DFT results

Compound; Space group; Case; Functional; Remark; Result
V2NbTlO8; Pnma; -; r2SCAN; -; "average Bader charge of Tl 0.87 e; average Bader charge of Nb 2.96 e; average Bader charge of V 2.28 e; average Bader charge of O -1.05 e"
Mg2LaP2; P-3m1; -; r2SCAN; -; "ε2 at 0.5 eV excluding the intraband (Drude) term 0.75; ε2 at 0.75 eV excluding the intraband (Drude) term 2.5; ε2 at 1 eV excluding the intraband (Drude) term 4.3; ε2 at 1.25 eV excluding the intraband (Drude) term 7.3; ε2 at 1.5 eV excluding the intraband (Drude) term 3.0; ε2 at 2 eV excluding the intraband (Drude) term 2.4"
Ba2Sr6MnTi7O22; Cmm2; -; r2SCAN+U shifted to the HSE06 gap; -; "calculated absorption onset relative to the band gap 1.02 eV; threshold energy for direct absorption of 10 per micrometer 2.40 eV; direct contribution to the absorption coefficient at 589 nm 0.72 per μm; maximum theoretical PV efficiency for a 0.5-micrometer-thick absorber (direct absorption only) 10.2 %"
monoclinic zirconia; -; As_Zr; r2SCAN with HSE06 band edges; -; "(+1/−1) CTL above the VBM 2.31 eV; (+1/−1) CTL below the CBM 2.89 eV"
AlGaSc4O; Cmcm; -; r2SCAN; -; "plasma frequency ωp 1.26 eV; rms electron group velocity at EF 2.46 ×10⁵ m/s; ρ·λ 83.3 ×10⁻¹⁶ Ω m²; ħω_p,min 1.07 eV; maximum plasma energy ħω_p 1.50 eV; ρ × λ (best axis) 64.2 ×10⁻¹⁶ Ω m²"
ZnAg3Ba3; C2/m; -; r2SCAN; -; "NN Ag–Zn separation 2.69 Å; minimum Ag–Ag interatomic distance 2.87 Å; NN Ba–Ag separation 3.40 Å"
Y3Rh4Sn; R-3m; -; r2SCAN; -; DOS at EF 0.72 per eV per atom
PbZnPt3Sb; Amm2; -; vdW-DF2; -; formation energy from the elements -0.35 eV/atom
barium yttrium oxide; Pnma; (001) surface plane, O-terminated, with O and Ba beneath; r2SCAN; -; change in distance of the outermost O atoms from the slab midplane on relaxation -0.25 Å
Cu6SnWSe8; F-43m; -; HSE06; -; calculated band-gap energy 1.12 eV
Ga2Ag4Ca3; C2/m; -; r2SCAN; -; "hyperbolic window width 0.00 eV; mean imaginary part of the interband dielectric function from 800 to 2500 nm 46"
MnAu5Ga; Cmcm; -; r2SCAN; -; magnetization M 0.00 μ_B/atom
PbGe5Br12; C2/m; -; r2SCAN+rVV10; -; "bromine 4p occupation number per atom 5.3; occupied Br 4p band centre relative to the VBM -2.28 eV"
InSr4Ba3; P4/mmm; -; r2SCAN; -; atomic volume 54.0 Å3/atom
SnZnSbP; Cc; electrons in the conduction band; r2SCAN + SOC; The undoped crystal's own electrons and holes change the coefficient by 10 μV/K or more up to 10¹⁸ per cm³ at 900 K, and the second set's often at heavier doping and lower temperature too. Those values hang on the gap, and on giving electrons and holes the same relaxation time. r2SCAN usually makes a gap too narrow. HSE06 gives these bands a gap of 0.91 eV; "absolute Seebeck coefficient S(T = 300 K) at doping level N = 1e+18 cm⁻³ -282 μV/K; absolute Seebeck coefficient S(T = 300 K) at doping level N = 1e+19 cm⁻³ -153 μV/K; absolute Seebeck coefficient S(T = 300 K) at doping level N = 1e+20 cm⁻³ -82 μV/K; absolute Seebeck coefficient S(T = 300 K) at doping level N = 1e+21 cm⁻³ -41 μV/K"
Fe2Co; P21/m; -; r2SCAN; -; NN Fe–Co separation 2.43 Å